Simulation summary

crystal	symmetry	theory	remark	result
TiSi2O6	C2	r2SCAN meta-GGA	-	cell volume (Z = 2) 257.9 Å³
Rb4C5O10	Amm2	r2SCAN meta-GGA	-	cell volume 624.3 Å³; number of atoms in the cell 38
Zn5MgCa12	Immm	r2SCAN meta-GGA	-	volume of the conventional unit cell (Z = 2) 1153 Å³
Sn3Rh2S3	R-3	r2SCAN+rVV10	-	cell volume (hexagonal axes) 1980 Å³; number of formula units Z 12
Ba3GeO	Pnma	HSE06 hybrid DFT	-	unit cell volume (Z = 4) 621.0 Å³
Fe3GeO4	I-42m	r2SCAN meta-GGA	not the ground state	unit cell volume 204.4 Å³; number of formula units Z 2; volume per atom 12.78 Å³
NbCsO3	P4mm	MACE-MPA-0 (machine-learned potential)	-	unit cell volume (Z = 1) 96.34 Å³
FeNi2	I41/amd	MACE-MPA-0 (machine-learned potential)	-	unit cell volume (24 atoms) 270.8 Å³; volume per atom 11.28 Å³
SrGeCO	P3m1	MACE-MPA-0 (machine-learned potential)	-	unit cell volume (Z = 1) 67.18 Å³
CsI	Fm-3m	DFT-LDA	-	volume of the conventional unit cell (8 atoms) 415.9 Å³
IrRh4Mg5	P4/mmm	r2SCAN meta-GGA	-	conventional cell volume (Z = 1) 147.6 Å³; volume per atom 14.76 Å³
NiCeC2	Amm2	r2SCAN0	-	unit cell volume (8 atoms) 107.4 Å³; volume per atom 13.42 Å³
ReWS2Te2	P-6m2	rev-vdW-DF2	-	unit-cell volume 127.7 Å³; number of atoms in the cell 6
SnCdS2	P4/mmm	r2SCAN meta-GGA	-	unit cell volume 88.97 Å³; number of formula units Z 1
MgTeS3	R3c	r2SCAN+rVV10	-	conventional cell volume (hexagonal axes, Z = 6) 676.5 Å³
GeSi2As	P-3m1	r2SCAN+D4	-	unit cell volume (8 atoms) 176.7 Å³; volume per atom 22.09 Å³
TiCaO3	R-3	DFT (PBEsol)	-	unit cell volume (hexagonal axes) 358.0 Å³; number of formula units Z 6
ZrNiSi	I4/mmm	SevenNet-l3i5 (machine-learned potential)	-	volume of the conventional unit cell (Z = 4) 182.2 Å³
NbNaO3	I4/m	r2SCAN meta-GGA	-	unit cell volume (40 atoms) 631.6 Å³
α-NbO2	I41/a	MACE-MPA-0 (machine-learned potential)	-	unit cell volume (Z = 32) 1174 Å³
Co4As3PSeS3	R3	r2SCAN meta-GGA	-	unit cell volume (hexagonal axes) 517.8 Å³; number of formula units Z 3; volume per atom 14.38 Å³
TaCa2O4	I4/mmm	r2SCAN meta-GGA	-	unit cell volume (14 atoms) 188.4 Å³
Ni2SnS3	P-3m1	r2SCAN meta-GGA	-	unit cell volume 209.0 Å³; number of atoms in the cell 12
Zn2SSe	Ima2	Stillinger-Weber (force field)	-	unit cell volume (32 atoms) 686.9 Å³